Sr2Ca3Zn4 (P21/c, monoclinic); r2SCAN; V_zz at the Sr nucleus -3.18 ×10²¹ V/m²; EFG asymmetry (Sr) 0.72; abs(C_Q) for Sr 23.5 MHz; highest ν_NQR(Sr) 3.74 MHz